We ran MACE-MPA-0 (machine-learned potential) on carbon dioxide (#181) and found that its unit cell volume is 77.60 Å³ and its number of formula units Z is 3.

We ran PBEsol on Mg6TeSeO12 (#148) and found that its unit cell volume (hexagonal axes) is 643.1 Å³, its number of atoms in the cell is 60 and its volume per atom is 10.72 Å³.